* F2 Pb3 S2 in R-3m: r²SCAN+rVV10 cell volume V (hexagonal axes, 21 atoms) 469.6 Å³
* HfNbONS2 in R3m: r²SCAN+rVV10 cell volume V (hexagonal axes, 18 atoms) 284.8 Å³